Q: What does LDA give for GaMn4C (I422, #97) (remark: not the ground state; doubtful)?
A: The volume of the conventional unit cell (12 atoms) is 118.0 Å³.

Q: What does rVV10 give for Ti2Se3Te (P-6m2)?
A: The volume of the conventional unit cell is 289.0 Å³ and the number of formula units Z is 2.

Task: estimate the r²SCAN+rVV10 result for Hg3Au2S4 (C2/c).
Answer: volume of the conventional unit cell (36 atoms) 876.6 Å³

Task: estimate the HSE06 result for Al4AsSb3 (I-42m).
Answer: volume of the conventional unit cell (16 atoms) 441.6 Å³

Q: What does SevenNet-0+D3(BJ) (machine-learned potential) give for MoW3S8 (P-6m2, #187)?
A: The volume of the conventional unit cell (12 atoms) is 207.1 Å³.

Q: What does rVV10 give for C20H16Cl4Cu4N4 (P-1, #2)?
A: The volume of the conventional unit cell is 543.6 Å³ and the number of atoms in the cell is 48.

Q: What does PET-OMat-S+D3(BJ) (machine-learned potential) give for Bi3ScSe6 (R3m, #160)?
A: The volume of the conventional unit cell (hexagonal axes, 30 atoms) is 815.4 Å³ and the volume per atom is 27.18 Å³.

Q: What does MACE-MPA-0 (machine-learned potential) give for CdBe3O4 (I-42m, #121)?
A: The volume of the conventional unit cell (Z = 2) is 144.6 Å³ and the volume per atom is 9.038 Å³.

Q: What does PET-MAD-S 1.6 (machine-learned potential) give for zinc-blende SnGe?
A: The volume of the conventional unit cell is 232.6 Å³, the number of atoms in the cell is 8 and the volume per atom is 29.08 Å³.

Task: estimate the PET-MAD-S 1.6 (machine-learned potential) result for AlInPAs (Pmm2, #25).
Answer: volume of the conventional unit cell (4 atoms) 96.87 Å³

Q: What does SevenNet-0 (machine-learned potential) give for PtPdSTe (Pmm2, #25)?
A: The volume of the conventional unit cell (4 atoms) is 91.89 Å³.

Q: What does SCAN+rVV10 give for AgRu2Nb (P4/mmm, #123)?
A: The volume of the conventional unit cell (Z = 1) is 59.57 Å³.

Q: What does MACE-MPA-0 (machine-learned potential) give for TlNa2PO4 (I-42m, #121)?
A: The volume of the conventional unit cell is 243.7 Å³ and the number of formula units Z is 2.

Task: estimate the rev-vdW-DF2 result for europium (Im-3m, #229).
Answer: volume of the conventional unit cell (2 atoms) 78.12 Å³

Task: estimate the rVV10 result for TiZrTe6 (P-1, #2).
Answer: volume of the conventional unit cell (16 atoms) 472.9 Å³

Q: What does SevenNet-l3i5 (machine-learned potential) give for Sc2Zn2MgO6 (R3m, #160)?
A: The volume of the conventional unit cell (hexagonal axes) is 414.4 Å³ and the number of formula units Z is 3.

Task: estimate the r²SCAN+U result for UNaFr2Cl6 (Fm-3m, #225).
Answer: volume of the conventional unit cell 1342 Å³ and number of formula units Z 4

Task: estimate the PBE result for Mo2Ni3Ga2B2 (Cmmm).
Answer: volume of the conventional unit cell 207.5 Å³, number of atoms in the cell 18 and volume per atom 11.53 Å³

Q: What does HSE06 give for In2SbP (I-42d, #122)?
A: The volume of the conventional unit cell is 479.4 Å³ and the number of atoms in the cell is 16.

Q: What does PBEsol give for Ag2CaGeS4 (I222, #23)?
A: The volume of the conventional unit cell is 335.3 Å³ and the number of atoms in the cell is 16.

Q: What does r²SCAN give for Zn4STe3 (Pmm2, #25)?
A: The volume of the conventional unit cell (8 atoms) is 208.9 Å³.

Q: What does PET-OMat-S (machine-learned potential) give for CdMgS2 (I-42d, #122)?
A: The volume of the conventional unit cell is 393.0 Å³, the number of atoms in the cell is 16 and the volume per atom is 24.56 Å³.

Task: estimate the PET-OMAD-S (machine-learned potential) result for SnSi3C2Ge2 (Pm, #6).
Answer: volume of the conventional unit cell 124.8 Å³, number of formula units Z 1 and volume per atom 15.60 Å³

Q: What does CHGNet 0.3.0 (machine-learned potential) give for silicon-I?
A: The volume of the conventional unit cell (8 atoms) is 162.9 Å³ and the volume per atom is 20.36 Å³.

Q: What does r²SCAN give for YLi2B2C (I4/mmm)?
A: The volume of the conventional unit cell is 154.9 Å³ and the number of atoms in the cell is 12.

Task: estimate the r²SCAN+rVV10 result for C16H12O11U (P-1, #2).
Answer: volume of the conventional unit cell (80 atoms) 837.6 Å³

Task: estimate the SCAN result for BeRbSb (P-6m2, #187).
Answer: volume of the conventional unit cell 88.42 Å³, number of formula units Z 1 and volume per atom 29.47 Å³

Task: estimate the EAM (force field) result for Ni4Pd (I4/m, #87).
Answer: volume of the conventional unit cell 117.9 Å³ and number of atoms in the cell 10

Q: What does r²SCAN give for Hf2BiPrO7 (Cc, #9)?
A: The volume of the conventional unit cell is 1264 Å³ and the number of atoms in the cell is 88.

Task: estimate the r²SCAN result for Zn3Cs2Te4 (Ibam, #72).
Answer: volume of the conventional unit cell (Z = 4) 1265 Å³

Task: estimate the LAK result for LaCa2SiP (P4mm, #99).
Answer: volume of the conventional unit cell (5 atoms) 167.5 Å³ and volume per atom 33.49 Å³

Q: What does r²SCAN give for AgSc3O (Pm-3m, #221)?
A: The volume of the conventional unit cell is 84.50 Å³, the number of atoms in the cell is 5 and the volume per atom is 16.90 Å³.